Computed values

## CuSn with Ag on 5 of 10 Cu sites and In on 4 of 10 Sn sites
r2SCAN results
(V_compound − V_elements)/V_elements: -0.505 %
energy of formation ΔE_f: -0.0132 eV/atom
decomposition energy (compound minus competing phases): 0.036 eV/atom

## Cu6Sn5 alloyed with Ni at 2 of 12 Cu positions and Ga at 5 of 10 Sn positions
r2SCAN results
(V_compound − V_elements)/V_elements: -5.79 %
energy of formation ΔE_f: -0.1104 eV/atom
decomposition energy (compound minus competing phases): 0.0451 eV/atom

## Cu6Sn5 alloyed with Co at 1 of 12 Cu positions and Sb at 4 of 10 Sn positions
r2SCAN results
(V_compound − V_elements)/V_elements: -8.87 %
energy of formation ΔE_f: -0.0117 eV/atom
decomposition energy (compound minus competing phases): 0.044 eV/atom

## CuAl2 with 2/16 of the Al sublattice occupied by Bi
r2SCAN results
remark: it fails the test of stability
(V_compound − V_elements)/V_elements: -3.26 %
energy of formation ΔE_f: -0.0408 eV/atom
decomposition energy (compound minus competing phases): 0.12 eV/atom

## Pd8Al21 with Zn on 6 of 16 Pd sites and Ga on 21 of 42 Al sites
r2SCAN results
remark: it fails the test of stability
(V_compound − V_elements)/V_elements: -4.35 %
energy of formation ΔE_f: -0.255 eV/atom
decomposition energy (compound minus competing phases): 0.094 eV/atom

## NiSn alloyed with Pt at 4 of 10 Ni positions and Sb at 5 of 10 Sn positions
r2SCAN results
(V_compound − V_elements)/V_elements: -12.3 %
energy of formation ΔE_f: -0.409 eV/atom
decomposition energy (compound minus competing phases): 0.013 eV/atom

## Au3In with Sn on 3 of 6 In sites
r2SCAN results
(V_compound − V_elements)/V_elements: -5.99 %
energy of formation ΔE_f: -0.0866 eV/atom
decomposition energy (compound minus competing phases): 0.033 eV/atom

## Cu9In4 with Pd on 11 of 36 Cu sites
r2SCAN results
remark: it fails the test of stability
(V_compound − V_elements)/V_elements: -9.36 %
energy of formation ΔE_f: -0.220 eV/atom
decomposition energy (compound minus competing phases): 0.073 eV/atom